Formula; Symmetry; Method; Result
hexagonal indium(II) sulfide (InS); P6_3/mmc, #194; r²SCAN+D3(BJ); volume of the conventional unit cell (8 atoms) 211.7 Å³
hexagonal Al5Ta; P6_322, #182; DFT-PBE; volume of the conventional unit cell (Z = 2) 195.6 Å³
tetragonal Ir4Mg3V; P4/mmm, #123; DFT-r2SCAN; volume of the conventional unit cell (Z = 1) 115.6 Å³
tetragonal AlGa2InSb4; I-42m, #121; r²SCAN+rVV10; "volume of the conventional unit cell 481.4 Å³; number of formula units Z 2"
trigonal ordered In0.25Ga0.75Sb; P3m1, #156; DFT-PBEsol; volume of the conventional unit cell (16 atoms) 481.1 Å³
trigonal Al2InN4Sc; P3m1, #156; PET-MAD-S 1.6 (machine-learned potential); "volume of the conventional unit cell 101.1 Å³; number of formula units Z 1"
trigonal AlAsGaN; P3m1, #156; DFT-PBEsol; "volume of the conventional unit cell 129.5 Å³; number of atoms in the cell 8; volume per atom 16.19 Å³"
orthorhombic Bi2Yb; Cmcm, #63; r²SCAN+rVV10; "volume of the conventional unit cell 350.9 Å³; number of atoms in the cell 12"